First-principles data

Crystal, Symmetry, Theory, Result
NbFr5S4Cl2, Amm2, r2SCAN+rVV10, average QTAIM charge of Fr 0.84 e; average QTAIM charge of Nb 1.95 e; average QTAIM charge of S -1.11 e; average QTAIM charge of Cl -0.86 e
PtTa3N, Cmcm, r²SCAN, average QTAIM charge of Ta 1.29 e; average QTAIM charge of Pt -1.96 e; average QTAIM charge of N -1.91 e